First-principles data

DFT-HSE06 predicts that monoclinic BaI$_{2}$O$_{6}$ (space group C2/c) has a cell volume (36 atoms) of 688.3 Å³.
r2SCANh predicts that rhombohedral Ac$_{3}$CdP$_{3}$Te (space group R3m) has a cell volume (hexagonal axes, 24 atoms) of 766.1 Å³.
PET-OMAD-S (machine-learned potential) predicts that monoclinic BN$_{3}$Sc$_{2}$ (space group C2/m) has a cell volume of 243.5 Å³ and a number of formula units Z of 4.
PET-OMAD-S (machine-learned potential) gives MgCu2Zn3 (space group P6/mmm) a cell volume of 87.34 Å³ and a number of atoms in the cell of 6.
DFT-PBE gives TaSbO5 (space group I4mm) a cell volume of 265.3 Å³ and a number of formula units Z of 2.
vdW-DF3-opt2 predicts that hexagonal Ti-Sn compound Ti$_{2}$Sn (space group P6$_{3}$/mmc) has a cell volume of 108.0 Å³ and a number of formula units Z of 2.
DFT-r2SCAN gives orthorhombic scandium titanium nitride (Sc$_{3}$Ti$_{3}$N$_{5}$) (space group Pmmm) a cell volume (11 atoms) of 124.6 Å³ and a volume per atom of 11.33 Å³.
DFT-r2SCAN predicts that monoclinic Li-Ag-Cd compound LiAg$_{6}$Cd (space group C2/m) has a cell volume of 276.5 Å³, a number of atoms in the cell of 16 and a volume per atom of 17.28 Å³.